Ag2MnI4 in I-42m by r2SCAN+U => unit cell volume (Z = 2) 530.9 Å³, volume per atom 37.92 Å³
Mn2BiS in C2/m, no. 12 by GGA-PBEsol => unit cell volume (8 atoms) 138.7 Å³
Hg3Sb in Pmmm, no. 47 by GGA-PBEsol => unit cell volume 97.66 Å³, number of atoms in the cell 4, volume per atom 24.41 Å³
jalpaite (Ag3CuS2) by r2SCAN meta-GGA => unit cell volume (Z = 8) 882.7 Å³
lutetium borate (LuBO3) in Pmmn, no. 59 by r2SCAN meta-GGA => unit cell volume 117.2 Å³, number of atoms in the cell 10
Ge5Si3 in Cm, no. 8 by Tersoff (force field) => unit cell volume (16 atoms) 345.6 Å³
Pd2AuAl2 in P4/mbm, no. 127 by r2SCAN meta-GGA => unit cell volume (Z = 2) 152.4 Å³
LuMgIn2 in P4/mmm, no. 123 by GGA-PBEsol => unit cell volume 89.60 Å³, number of formula units Z 1